Computed values

[r²SCAN+U+rVV10 shifted to the HSE06 gap] Ag5CrBr8 [Cmmm]: long-wavelength index of refraction = 2.16, optical permittivity ε_opt = 4.65, optical constant n at 589 nm = 2.29, long-wavelength refractive-index anisotropy = 0.029, double refraction for 589 nm light = 0.028, photon energy hν at the 1 per micron onset of direct absorption = 1.97 eV
[r2SCAN] Sr2AgIn5 [Cmcm]: CIE 1976 lightness = 82, a* coordinate in CIELAB color space = 0.00, b* value = -1, colour coordinate C* (CIELAB) = 1